First-principles data

Formula; Symmetry; Case; expt.; Method; Remark; Result
Ba₂TiO₄; P2₁/c; neutral point defect Va(Ba), site 4e at 0.31 0.16 0.07, Ba-rich; -; r2SCAN; -; change of net moment 0.0 μB
Nb₇V₂O₁₀; P4/mmm; gap: HSE06, wavelength: 443, period: 100, width: 30, height: 150; -; Meep, on r²SCAN+U; -; "wire grid's extinction ratio at 443 nm 17.6 dB; wire grid's transmittance at 443 nm 74 %"
AgVMoO5(TeO3); P-1; -; -; r2SCAN; -; net magnetic moment 0.00 μB/atom
Cu₂MnInS₄; I4̄2m; -; -; r2SCAN; -; "site moments (Cu) -0.16 μB; site moments (Mn) 3.96 μB; site moments (S) -0.04 μB"
Li₂HfO₃; C2/c; point defect N(O), site 4c at 0.25 0.25 0, in the growth that favours it most; -; r²SCAN with HSE06 band edges; further charges may be stable; "formation energy with Fermi level at valence band top (charge +3) -1.94 eV; formation energy with Fermi level at valence band top (charge 0) 2.23 eV; formation energy with Fermi level at valence band top (charge -1) 4.34 eV"
CaZrV₂O₈; I4̄m2; -; -; r²SCAN+rVV10; -; "largest acousto-optic figure of merit for longitudinal sound 1.82 10⁻¹⁵ s³/kg; largest Brillouin figure n⁷p²/ρv 172 10⁻⁹ m² s/kg; change of the mean refractive index with pressure 1.89 10⁻³ per GPa; largest stress-optic coefficient 14.95 per TPa"
Zr₂RuPtSb₂; I4̄2d; -; -; HSE06+SOC; -; undoped Seebeck coefficient (900 K) 159 μV/K
ReWSe3Te; P3m1; -; -; BEEF-vdW; -; formation energy -0.18 eV/atom
beta-Ga2O3; C2/m; -; thermal conductivity 21 W/(m K) (β); Boltzmann equation in the hybrid HSE06; -; "share of the lattice thermal conductivity that is tunnelling between modes at 300 K by the Boltzmann equation in HSE06 2.02 %; ratio of the best direction's lattice thermal conductivity to the worst's at 300 K by the Boltzmann equation in HSE06 1.65; lattice thermal conductivity in its worst direction at 300 K by the Boltzmann equation in HSE06 12.56 W/(m K); mean width of the phonons, as a share of their frequency, in HSE06 at 300 K 1.4 %; mean lattice thermal conductivity in HSE06 at 300 K 16.35 W/(m K)"
BiCuOTe; P4/nmm; -; -; r2SCAN; may be too low, without LO-TO splitting; highest phonon frequency 440 cm-1
Se; C2/m; at 3 GPa; -; rVV10; -; "longest distance from Se to its first shell of neighbours 2.399 Å; change in volume -12.40 %"
Zr₂TiV₆Mn₃; Immm; -1% uniaxial strain along [001]; -; HSE06; -; "density of states within about 0.4 eV of the Fermi level 0.658 states/eV per atom; energy relative to the unstrained cell 1.293 meV/atom; uniaxial stress, positive in tension -2.950 GPa"
CdHg4Te5; I-4; -; -; Stillinger-Weber (force field); -; "elastic constant C44 18.67 GPa; Poisson's ratio (Hill average) 0.338; longitudinal speed of sound in a polycrystal 2.870 km/s; transverse speed of sound in a polycrystal 1.421 km/s; elastic Debye temperature 147.0 K"
In₂GeTe; I4̄2d; -; -; HSE06+D3; -; "computed least direct gap 0.65 eV; computed band gap with spin-orbit coupling 0.47 eV; density 5.71 g/cm³; energy above competing phases 47 meV/atom"
1T-TaTe₂; P3̄m1; -; -; vdW-DF2; -; lowest optical phonon at the zone centre (negative if imaginary) 99.24 cm⁻¹
Sr₁₂Au₅In; Immm; -; -; r2SCAN; -; formation energy -0.53 eV/atom
BaCaMgBi₂; Cmc2₁; at 300 K; -; r²SCAN+rVV10; -; "cubic forces at classical thermal displacements percent of harmonic 19; four phonon percent of heat carrying phonons scattering 10; tunnelling percent of conductivity 4"
BeO; P42/mnm; interstitial Li; -; HSE06; -; "transition level above valence band (+1/0) 7.72 eV; transition level below conduction band (+1/0) 1.42 eV"
InSi₂P; Pmm2; -; -; r²SCAN, of the electrons alone, at long wavelengths; -; "birefringence 0.136; refractive index 3.329"
BaPt(SO4)2; C2/m; -; -; r2SCAN; -; "field gradient Vzz (Ba) -7.16 ×10²¹ V/m²; field gradient's asymmetry (Ba) 0.14; quadrupole coupling size (Ba) 40.8 MHz; highest NQR line (Ba) 20.5 MHz; field gradient Vzz (S) -2.96 ×10²¹ V/m²; field gradient's asymmetry (S) 0.51"
ZnAlAsSe; R3m; point defect Si(Al); -; DD-RSH-CAM; further charges may be stable; "transition level above valence band (+1/0) 2.67 eV; transition level below conduction band (+1/0) 0.16 eV; transition level above valence band (0/-1) 2.72 eV; transition level below conduction band (0/-1) 0.11 eV"
Hf3InP2; P63/mmc; -; -; r2SCAN; -; net magnetic moment 0.00 μB/atom
Fe₇Sb₁₀O₁₈Cl₈; P1̄; -; -; r²SCAN+U+rVV10 shifted to the HSE06 gap; -; "computed onset above band gap 0.93 eV; onset of direct absorption at 10 per μm 4.30 eV; direct absorption at 589 nm 0.00 per μm; efficiency of an ideal solar cell 0.5 μm thick by direct absorption 4.0 %"
scheelite-type BaMoO₄; -; point defect Va(Mo); -; r²SCAN with HSE06 band edges; -; "zero phonon line (hole capture at charge 0) 3.13 eV; relaxation energy (hole capture at charge 0) 1.60 eV; emission peak if radiative (hole capture at charge 0) 1.53 eV; emission width at 300 K (hole capture at charge 0) 0.82 eV"